{"compound": "Ba₂NiGe₂P₅", "space_group": "P1", "method": "r2SCAN", "cell volume [Å³]": 1882, "number of formula units Z": 8}
{"compound": "ScGeSe₂I", "space_group": "I-4m2", "method": "MACE-MPA-0 (machine-learned potential)", "cell volume [Å³]": 313.8, "number of formula units Z": 2, "volume per atom [Å³]": 31.38}
{"compound": "EuCa₆", "space_group": "R-3", "method": "HSEsol", "cell volume (hexagonal axes, Z = 3) [Å³]": 915.2}
{"compound": "LaMnN₂", "space_group": "I-42d", "method": "PBE", "cell volume [Å³]": 221.3, "number of atoms in the cell": 16, "volume per atom [Å³]": 13.83}
{"compound": "C₂H₁₀F₄MoN₂O₂", "space_group": "P-1", "method": "r²SCAN+U+rVV10", "cell volume [Å³]": 366.2, "number of atoms in the cell": 42}
{"compound": "ZrO2", "space_group": "Pbcn", "method": "PBE", "cell volume [Å³]": 466.7, "number of formula units Z": 12}
{"compound": "In₄HfSn₂O₁₂", "space_group": "P1", "method": "MACE-MPA-0 (machine-learned potential)", "cell volume [Å³]": 238.8, "number of formula units Z": 1}
{"compound": "LiYSn₃Te₅", "space_group": "R3m", "method": "HSE06+D3", "cell volume (hexagonal axes, Z = 3) [Å³]": 874.2}
{"compound": "GeSe", "space_group": "P6₃mc", "method": "rev-vdW-DF2", "cell volume (4 atoms) [Å³]": 114.4}
{"compound": "Zr2TiSn", "space_group": "P4/mmm", "method": "LDA", "cell volume [Å³]": 77.90, "number of formula units Z": 1, "volume per atom [Å³]": 19.48}
{"compound": "Sr₄Au₄In₃Ag", "space_group": "P1", "method": "PBEsol", "cell volume [Å³]": 305.8, "number of atoms in the cell": 12}
{"compound": "Mg₂CdZnTe₄", "space_group": "Amm2", "method": "r2SCAN", "cell volume [Å³]": 524.9, "number of atoms in the cell": 16}
{"compound": "SrNiSi₂", "space_group": "R-3m", "method": "r2SCAN", "cell volume (hexagonal axes, Z = 3) [Å³]": 227.1, "volume per atom [Å³]": 18.93}
{"compound": "Ba₃AsBr₃", "space_group": "Pm-3m", "method": "r²SCAN+rVV10", "cell volume (7 atoms) [Å³]": 284.2, "volume per atom [Å³]": 40.60}
{"compound": "MgSi₃", "space_group": "P-3", "method": "r2SCAN", "cell volume (40 atoms) [Å³]": 792.4, "volume per atom [Å³]": 19.81}
{"compound": "TaWN₂", "space_group": "P3m1", "method": "PET-OMAD-S (machine-learned potential)", "cell volume (Z = 2) [Å³]": 97.66, "volume per atom [Å³]": 12.21}
{"compound": "BaMgAu₂", "space_group": "R-3m", "method": "r²SCAN+SOC", "cell volume (hexagonal axes) [Å³]": 321.2, "number of formula units Z": 3}
{"compound": "LaIrRhO₆", "space_group": "P312", "method": "PBEsol", "remark": "not the ground state", "cell volume (Z = 1) [Å³]": 119.8, "volume per atom [Å³]": 13.31}
{"compound": "CdZn₅STe₂Se₃", "space_group": "Cm", "method": "PET-OMAD-S (machine-learned potential)", "cell volume [Å³]": 588.2, "number of formula units Z": 2, "volume per atom [Å³]": 24.51}
{"compound": "TaIrSi", "space_group": "F-43m", "method": "r²SCAN+rVV10", "cell volume (Z = 4) [Å³]": 205.9}
{"compound": "TaNb₂Si₃Ge₃", "space_group": "C2", "method": "SOGGA11", "cell volume [Å³]": 286.2, "number of formula units Z": 2, "volume per atom [Å³]": 15.90}
{"compound": "K2Nd2OTe2", "space_group": "I4/mmm", "method": "r2SCAN", "cell volume [Å³]": 434.4, "number of atoms in the cell": 14}
{"compound": "HfCoGa₅", "space_group": "P4/mmm", "method": "PBE", "cell volume [Å³]": 113.5, "number of atoms in the cell": 7}
{"compound": "BaTi₂O₅", "space_group": "C2", "method": "PBE", "cell volume [Å³]": 636.7, "number of atoms in the cell": 48}